Within r2SCAN+SOC, intermetallic Li2AlPt3Pd6 (No. 12) is found to have a cell volume V of 344.8 Å³ and a number of atoms in the cell of 24.
Within r2SCAN+SOC, intermetallic Ta3Nb3In2 (No. 107) is found to have a unit-cell volume of 300.2 Å³ and a number of formula units Z of 2.
Within DFT (PBEsol), calcium scandium niobium oxide (Ca2ScNbO6) (No. 25) is found to have a conventional cell volume of 130.6 Å³ and a number of atoms in the cell of 10.
Al4As4BSb (No. 119) was studied in PET-OMat-S (machine-learned potential), where its volume of the unit cell equals 454.3 Å³ and its number of formula units Z equals 2.
Ti3Fe5ZnSn3 (P3m1) was studied in r2SCAN+rVV10, where its volume of the conventional unit cell (Z = 1) equals 174.4 Å³.
Within DFT (PBEsol), intermetallic MgRhIn (No. 216) is found to have a unit cell volume of 240.2 Å³, a number of formula units Z of 4 and a volume per atom of 20.02 Å³.
Within PET-OMAD-S (machine-learned potential), Al4AsNP2 (No. 25) is found to have a volume of the conventional unit cell (8 atoms) of 142.9 Å³.
intermetallic Y2Cu2Zn (No. 71) was studied in PET-MAD-S 1.6 (machine-learned potential), where its unit cell volume equals 195.0 Å³ and its number of formula units Z equals 2.
Ba2GeO6Ta (No. 123) was studied in hybrid DFT (HSE06), where its unit-cell volume (Z = 1) equals 135.9 Å³.
intermetallic Au3Sn (No. 59) was studied in MACE-MPA-0 (machine-learned potential), where its unit cell volume equals 157.7 Å³ and its number of atoms in the cell equals 8.
Within r2SCAN+rVV10, I2K8O3 (No. 12) is found to have a unit cell volume of 875.9 Å³, a number of formula units Z of 2 and a volume per atom of 33.69 Å³.
Within DFT (LDA), AgPdAl2 (Fm-3m) is found to have a cell volume V (Z = 4) of 232.2 Å³.
Al3InIr4Rh4Zn4 (No. 111) was studied in DFT (PBEsol), where its conventional cell volume equals 218.4 Å³, its number of formula units Z equals 1 and its volume per atom equals 13.65 Å³.
Within r2SCAN+U, cubic perovskite potassium vanadium trifluoride is found to have a cell volume V (5 atoms) of 70.80 Å³.
intermetallic Ca3Ru4Sn4 (No. 217) was studied in DFT (r2SCAN), where its unit cell volume (22 atoms) equals 510.2 Å³ and its volume per atom equals 23.19 Å³.
Within DFT (PBEsol), CdSnO3 (cadmium metastannate) (No. 12) is found to have a unit cell volume (20 atoms) of 272.6 Å³.
calcium ruthenium oxide (CaRu2O5) (No. 62) was studied in DFT (r2SCAN), where its volume of the conventional unit cell equals 344.0 Å³ and its number of formula units Z equals 4.
LiNiO2 (lithium nickel oxide) (No. 141) was studied in MACE-MPA-0 (machine-learned potential), where its conventional cell volume equals 141.5 Å³ and its number of formula units Z equals 4.
Within r2SCAN+rVV10, potassium platinum bromide (KPtBr3) (No. 14) is found to have a unit-cell volume (20 atoms) of 608.0 Å³.
Within DFT (PBE), W3NbO8 (P2/m) is found to have a volume of the conventional unit cell of 137.2 Å³ and a number of atoms in the cell of 12.
S2Se2TiW (No. 187) was studied in optB88-vdW, where its unit cell volume equals 121.9 Å³, its number of atoms in the cell equals 6 and its volume per atom equals 20.32 Å³.
Within DFT (PBEsol), F4GeNi (No. 15) is found to have a unit-cell volume of 299.4 Å³ and a number of atoms in the cell of 24.
Within DFT (r2SCAN), intermetallic LaYNi4Sn2 (No. 187) is found to have a unit cell volume (Z = 1) of 150.8 Å³.
ZnTe (zinc telluride) (No. 216) was studied in DFT (PBEsol), where its unit cell volume equals 223.4 Å³ and its number of formula units Z equals 4.
SnGeSi (P3m1) was studied in PET-OMat-S (machine-learned potential), where its unit cell volume equals 318.4 Å³ and its number of atoms in the cell equals 12.
zincblende gallium antimonide was studied in PET-MAD-S 1.6 (machine-learned potential), where its unit-cell volume equals 231.3 Å³ and its number of atoms in the cell equals 8.
Within DFT (r2SCAN), praseodymium cobalt germanide (PrCoGe2) (No. 63) is found to have a cell volume (16 atoms) of 301.4 Å³.
Within MACE-MPA-0 (machine-learned potential), magnesium mercury telluride (Mg2Hg3Te5) (No. 44) is found to have a volume of the unit cell of 722.1 Å³, a number of formula units Z of 2 and a volume per atom of 36.11 Å³.
intermetallic RbW30Mo12Bi4 (No. 123) was studied in DFT (r2SCAN), where its unit-cell volume equals 840.8 Å³ and its number of atoms in the cell equals 47.
rhombohedral double perovskite Ba2BiO6Sb was studied in DFT (LDA), where its cell volume V (hexagonal axes, Z = 3) equals 462.1 Å³.
intermetallic Hf2Ir3Ni3 (No. 47) was studied in DFT (PBEsol), where its conventional cell volume equals 111.0 Å³ and its number of atoms in the cell equals 8.
C2SiW (No. 186) was studied in SCAN, where its unit-cell volume equals 92.46 Å³ and its number of formula units Z equals 2.